formula	symmetry	case	method	effective mass of electrons [m₀]
Ge6SSe3Te2	#156	+2% biaxial strain in the (0001) plane	DFT-r2SCAN	0.28
K3GaSe3	#14	-	r2SCAN+rVV10	0.31